Calculated properties

Q: What does r2SCAN meta-GGA give for PdSnF₆ in P-31c, no. 163?
A: The unit cell volume (16 atoms) is 220.0 Å³.